First-principles data

| Crystal | Symmetry | Functional | Remark | Magnetic moment [μB per formula unit] |
|---|---|---|---|---|
| Ga$_3$Te$_2$Se | Cmcm | r2SCAN+rVV10 | - | 0.00 |
| Cd$_6$BeCoCr$_{16}$S$_{32}$ | R3m | r2SCAN | - | 45.00 |
| AuWSbO6 | C2 | r2SCAN+U | - | 0.00 |
| Sc$_6$Co$_2$In | Immm | PBE | - | 0.00 |
| InAsTe$_2$ | R$\bar{3}$m | HSE06+D3 | - | 0.00 |
| TiMnH | P4/nmm | r2SCAN | - | 0.00 |
| TaMoIr$_3$Co$_3$ | Pm | optB88-vdW | another spin order may be lower | 0.65 |
| Y$_2$ZrNb$_2$B$_{10}$ | P6mm | r2SCAN | - | 0.00 |
| LuPt$_5$ | Cmmm | r2SCAN | - | 0.00 |
| YAg$_2$Si$_2$ | I4/mmm | r2SCAN | - | 0.00 |
| Zr$_2$Ti$_2$VN$_5$ | Imm2 | PBEsol | - | 0.38 |
| PbHfF6 | P21/m | r2SCAN | - | 0.00 |
| MnFeB | C2/m | r2SCAN | - | 0.00 |
| Sb(TeO$_3$)I | R32 | r2SCAN | - | 0.00 |
| Li$_8$Sr$_2$Ga$_9$ | R3 | r2SCAN | - | 0.00 |
| Nd$_4$NiMn$_3$O$_{12}$ | P$\bar{1}$ | r2SCAN+U | 4f moments left out | 13.0 |